Calculated properties

When Sn substituting for Hf in HfZr2S6 (space group R-3) (1 in 4) is calculated with r²SCAN+rVV10, the substitution energy is 4.4 eV.

We ran DFT-r2SCAN on orthorhombic Ta6Nb5Rh (space group Immm) (remark: metallic, and in good metals electrons carry most of the heat) and found that its bulk over shear modulus is 3.54, its longitudinal sound speed is 4.59 km/s, its transverse sound speed is 2.08 km/s, its mean sound speed is 2.34 km/s, its Debye temperature is 269 K and its minimum lattice thermal conductivity is 0.72 W/(m K).

When monoclinic Ba2PdAu (space group P2_1/m) is calculated with DFT-r2SCAN, the elastic constant (C44) is 17.7 GPa, the elastic constant (C55) is 14.1 GPa, the elastic constant (C66) is 18.6 GPa, the elastic constant (C15) is -1.8 GPa, the elastic constant (C25) is -0.8 GPa and the elastic constant (C35) is -1.6 GPa.

When tetragonal Rh5Fe (space group P4/mmm) (at 10 gigapascals) is calculated with DFT-PBEsol (remark: not the ground state; doubtful), the magnetocrystalline anisotropy (positive for an easy axis) is -0.025 meV/atom and the magnetocrystalline anisotropy per volume (positive for an easy axis) is -0.316 MJ/m³.